Computed values

Calculations on Ba3SrRe2O9 [P63/m] with r²SCAN yield a rms displacement at 298 K (O, c) of 0.109 Å and a rms displacement at 298 K (O, perpendicular to c) of 0.108 Å.
With r2SCAN+rVV10, we obtain for monoclinic AsGaSnSr$_{2}$ [P2$_{1}$/m] an elastic constant (C46) of -2.2 GPa.